DFT results

Compound; System; Method; Remark; Unrelaxed charge transition level from E_VBM, +2 → +3 in the +2 geometry [eV]; Vertical defect level below Ec, charge state +2 to +3 [eV]; Unrelaxed charge transition level from E_VBM, +1 → +2 in the +1 geometry [eV]; Vertical defect level below Ec, charge state +1 to +2 [eV]
Ta28.57O71.43 glass (at.%); Al interstitial defect (Al_i), ⟨…⟩ over sites; hybrid DFT (HSE06); "this method missed its lab check; a learned potential made the glass; only 1 of 6 sites gave a value"; 2.63; 2.25; 2.89; 1.99